When intermetallic Sc3LiAl2 (space group P4/mmm, no. 123) is calculated with r²SCAN, the conventional cell volume (Z = 1) is 119.8 Å³.

We ran r2SCAN+D4 on AgRh(CO3)2 (space group R-3c, no. 167) and found that its conventional cell volume (hexagonal axes) is 646.8 Å³ and its number of atoms in the cell is 60.

When Co4GeSi3 (space group R3) is calculated with GFN1-xTB (tight binding), the conventional cell volume (hexagonal axes) is 278.4 Å³ and the number of formula units Z is 3.

When TaW2N3 (space group R32) is calculated with PBE, the conventional cell volume (hexagonal axes, 18 atoms) is 190.5 Å³ and the volume per atom is 10.58 Å³.

When Hf4SiN3 (space group P63/mmc, no. 194) is calculated with PBEsol, the conventional cell volume is 206.4 Å³ and the number of atoms in the cell is 16.

We ran r²SCAN on CoRhSi2 (space group P21) and found that its conventional cell volume (Z = 2) is 94.32 Å³.

When rocksalt tin telluride (space group Fm-3m, no. 225) is calculated with r²SCAN, the conventional cell volume (8 atoms) is 257.5 Å³ and the volume per atom is 32.19 Å³.

When Li2Mg3TiO6 (space group C2/m) is calculated with r²SCAN, the conventional cell volume is 214.8 Å³ and the number of atoms in the cell is 24.

We ran revPBE0 on CdZn3S3Te (space group Cm, no. 8) and found that its conventional cell volume (16 atoms) is 381.4 Å³ and its volume per atom is 23.84 Å³.

When ordered Ba0.375Sr0.5Ca0.125 (space group Immm, no. 71) is calculated with r²SCAN, the conventional cell volume is 937.0 Å³ and the number of atoms in the cell is 16.

We ran PBEsol on LiO (lithium peroxide) (space group P-6m2, no. 187) and found that its conventional cell volume (4 atoms) is 32.77 Å³.

We ran PBE+U on CrP4 (chromium tetraphosphide) (space group C2/c, no. 15) and found that its conventional cell volume (Z = 4) is 326.2 Å³ and its volume per atom is 16.31 Å³.